Computed values

| formula | space group | system | theory | volume [Å3/atom] |
|---|---|---|---|---|
| Al5Ni3Pt2 | P2/m | uniaxial [001] strain of -2.4% | DFT-r2SCAN | 12.8 |